Calculated properties

BeGaAsTe (P3m1, #156) by HSEsol -> V/N 22.1 Å3/atom
Cd6S2Se3Te (Pm), +1.6% uniaxial strain along [001] by DFT (r2SCAN) -> V/N 28.8 Å3/atom
intermetallic Ir2Rh (Immm, #71) by DFT (PBEsol) -> V/N 13.9 Å3/atom
intermetallic Rh3Co (Pm-3m, #221), uniaxially strained by +1.5% along [110] by DFT (PBEsol) -> V/N 13.0 Å3/atom
magnesium zinc oxide Mg5ZnO6 (P4/mmm, #123) by vdW-DF2 -> V/N 10.2 Å3/atom
Rb2K2Na4SeS3 (I4mm, #107) by DFT (r2SCAN) -> V/N 27.7 Å3/atom
lithium magnesium molybdenum oxide Li3Mg2MoO6 (C2/m, #12) by r2SCAN+U -> V/N 9.3 Å3/atom
lutetium iridium indium boride Lu2Ir5InB2 (Cmmm, #65) by DFT (r2SCAN) -> V/N 14.9 Å3/atom